Computed values

Ca$_2$Pt$_3$O$_8$ (R$\bar{3}$m, #166), lanthanum on the calcium site | r2SCAN with HSE06 band edges (remark: further charges may be stable) | zero phonon line (hole capture at charge 0): 1.94 eV | relaxation energy (hole capture at charge 0): 0.91 eV | mean phonon energy (hole capture at charge 0): 44 meV | lower bound on the Huang Rhys factor (hole capture at charge 0): 20.9 | classical barrier to nonradiative capture (hole capture at charge 0): 0.29 eV | emission peak if radiative (hole capture at charge 0): 1.03 eV
Ba$_4$PtTi$_2$O$_{10}$ (Cmce, #64), niobium on the titanium site | r2SCAN with HSE06 band edges | zero phonon line (hole capture at charge -1): 2.24 eV
LiNbO3-type zinc metatitanate (R3c, #161), titanium vacancy defect | r2SCAN with HSE06 band edges | zero phonon line (electron capture at charge +1): 3.00 eV | relaxation energy (electron capture at charge +1): 1.22 eV | mean phonon energy (electron capture at charge +1): 89 meV | lower bound on the Huang Rhys factor (electron capture at charge +1): 13.7 | classical barrier to nonradiative capture (electron capture at charge +1): 0.64 eV | emission peak if radiative (electron capture at charge +1): 1.77 eV
krieselite (Al$_2$GeO$_4$F$_2$), samarium on the aluminum site | r2SCAN with HSE06 band edges | zero phonon line (electron capture at charge +1): 5.20 eV | relaxation energy (electron capture at charge +1): 1.63 eV | mean phonon energy (electron capture at charge +1): 67 meV | lower bound on the Huang Rhys factor (electron capture at charge +1): 24.4 | classical barrier to nonradiative capture (electron capture at charge +1): 1.96 eV | emission peak if radiative (electron capture at charge +1): 3.57 eV
BiGaTe (Cm, #8), interstitial hydrogen | r2SCAN+rVV10 with HSE06 band edges | zero phonon line (electron capture at charge 0): 1.14 eV | relaxation energy (electron capture at charge 0): 1.22 eV
ordered In$_{0.875}$Ga$_{0.125}$P (F$\bar{4}$3m, #216), phosphorus vacancy defect, 16e (0.88, 0.88, 0.88) | r2SCAN+rVV10 with HSE06 band edges | zero phonon line (hole capture at charge 0): 0.98 eV | relaxation energy (hole capture at charge 0): 0.28 eV | mean phonon energy (hole capture at charge 0): 19 meV | lower bound on the Huang Rhys factor (hole capture at charge 0): 14.8 | classical barrier to nonradiative capture (hole capture at charge 0): 0.45 eV | emission peak if radiative (hole capture at charge 0): 0.71 eV
Rb2SrThS4 (P2/m), Th on Sr's site | r2SCAN+rVV10 with HSE06 band edges (remark: further charges may be stable) | zero phonon line (hole capture at charge +1): 2.55 eV | relaxation energy (hole capture at charge +1): 0.47 eV | mean phonon energy (hole capture at charge +1): 27 meV | lower bound on the Huang Rhys factor (hole capture at charge +1): 17.1 | classical barrier to nonradiative capture (hole capture at charge +1): 2.30 eV | emission peak if radiative (hole capture at charge +1): 2.08 eV
YScO3 (Pnma), O vacancy, site 8d at 0.19 0.57 0.69 | r2SCAN with HSE06 band edges (remark: further charges may be stable) | zero phonon line (hole capture at charge +1): 3.25 eV | relaxation energy (hole capture at charge +1): 1.12 eV | mean phonon energy (hole capture at charge +1): 52 meV | lower bound on the Huang Rhys factor (hole capture at charge +1): 21.4 | classical barrier to nonradiative capture (hole capture at charge +1): 1.02 eV | emission peak if radiative (hole capture at charge +1): 2.13 eV
ordered MgTe$_{0.5}$Se$_{0.5}$ (P3m1, #156), nitrogen on the selenium site | r2SCAN+rVV10 with HSE06 band edges (remark: further charges may be stable) | zero phonon line (electron capture at charge 0): 2.12 eV
α-quartz SiO2 (P3221), interstitial Na | r2SCAN with HSE06 band edges (remark: further charges may be stable) | zero phonon line (hole capture at charge 0): 6.30 eV | relaxation energy (hole capture at charge 0): 3.30 eV | mean phonon energy (hole capture at charge 0): 61 meV | lower bound on the Huang Rhys factor (hole capture at charge 0): 54.1 | classical barrier to nonradiative capture (hole capture at charge 0): 0.68 eV | emission peak if radiative (hole capture at charge 0): 3.00 eV
boron suboxide (R$\bar{3}$m, #166), carbon on the oxygen site | r2SCAN with HSE06 band edges (remark: further charges may be stable) | zero phonon line (hole capture at charge -1): 2.12 eV | relaxation energy (hole capture at charge -1): 0.16 eV | mean phonon energy (hole capture at charge -1): 90 meV | lower bound on the Huang Rhys factor (hole capture at charge -1): 1.8 | classical barrier to nonradiative capture (hole capture at charge -1): 6.07 eV | emission peak if radiative (hole capture at charge -1): 1.96 eV
Li$_6$Nb$_2$O$_7$ (P$\bar{1}$, #2), oxygen vacancy defect, on the 2i (0.0, 0.48, 0.23) site | r2SCAN with HSE06 band edges (remark: further charges may be stable; By its imaginary polar vibration the perfect crystal would distort at 0 K, and these numbers are for the undistorted form) | zero phonon line (hole capture at charge -1): 1.03 eV | relaxation energy (hole capture at charge -1): 0.72 eV | mean phonon energy (hole capture at charge -1): 59 meV | lower bound on the Huang Rhys factor (hole capture at charge -1): 12.2 | classical barrier to nonradiative capture (hole capture at charge -1): 0.03 eV